{"formula": "Ir5FeV4", "sg": "P4/mmm", "xc": "r2SCAN meta-GGA", "vanadium 3d occupation number per atom": 3.8, "centre of gravity of the occupied V 3d states with respect to the Fermi energy [eV]": -2.28, "iron 3d occupation number per atom": 6.5, "centre of gravity of the occupied Fe 3d states with respect to the Fermi energy [eV]": -3.83, "iridium 5d occupation number per atom": 7.9, "centre of gravity of the occupied Ir 5d states with respect to the Fermi energy [eV]": -3.54}
{"formula": "NbZrSc2N4", "sg": "P2/m", "xc": "r2SCAN meta-GGA", "scandium 3d occupation number per atom": 1.5, "centre of gravity of the occupied Sc 3d states with respect to the Fermi energy [eV]": -4.18, "zirconium 4d occupation number per atom": 2.3, "centre of gravity of the occupied Zr 4d states with respect to the Fermi energy [eV]": -4.50, "niobium 4d occupation number per atom": 3.4, "centre of gravity of the occupied Nb 4d states with respect to the Fermi energy [eV]": -3.99}
{"formula": "La8As3NTe4", "sg": "R-3m", "xc": "r2SCAN+rVV10", "lanthanum 5d occupation number per atom": 2.0, "centre of gravity of the occupied La 5d states with respect to the Fermi energy [eV]": -2.77, "lanthanum 4f occupation number per atom": 0.2, "centre of gravity of the occupied La 4f states with respect to the Fermi energy [eV]": -2.22, "arsenic 4s occupation number per atom": 1.4, "centre of gravity of the occupied As 4s states with respect to the Fermi energy [eV]": -10.52}
{"formula": "MgPtCu2", "sg": "I-4m2", "xc": "r2SCAN meta-GGA", "platinum 5d occupation number per atom": 9.4, "centre of gravity of the occupied Pt 5d states with respect to the Fermi energy [eV]": -3.36, "copper 3d occupation number per atom": 9.8, "centre of gravity of the occupied Cu 3d states with respect to the Fermi energy [eV]": -2.87}
{"formula": "Zn2SeO3Cl2", "sg": "P2_1/c", "xc": "r2SCAN+rVV10", "oxygen 2p occupation number per atom": 5.0, "centroid of the occupied O 2p PDOS (E_VBM = 0) [eV]": -3.10}
{"formula": "Rh2ZrHfSb2", "sg": "R3m", "xc": "r2SCAN meta-GGA", "antimony 5s occupation number per atom": 1.5, "centroid of the occupied Sb 5s PDOS (E_VBM = 0) [eV]": -10.07, "antimony 5p occupation number per atom": 3.6, "centroid of the occupied Sb 5p PDOS (E_VBM = 0) [eV]": -3.40}
{"formula": "Ga4AgCu3Ca2", "sg": "P-4m2", "xc": "r2SCAN meta-GGA", "copper 3d occupation number per atom": 9.7, "centre of gravity of the occupied Cu 3d states with respect to the Fermi energy [eV]": -3.29, "silver 4d occupation number per atom": 9.7, "centre of gravity of the occupied Ag 4d states with respect to the Fermi energy [eV]": -5.46, "gallium 4s occupation number per atom": 1.4, "centre of gravity of the occupied Ga 4s states with respect to the Fermi energy [eV]": -6.35}
{"formula": "Sn2PdRuTa2", "sg": "I-42d", "xc": "r2SCAN meta-GGA", "tin 5s occupation number per atom": 1.3, "centroid of the occupied Sn 5s PDOS (E_VBM = 0) [eV]": -7.69, "tin 5p occupation number per atom": 3.0, "centroid of the occupied Sn 5p PDOS (E_VBM = 0) [eV]": -2.72}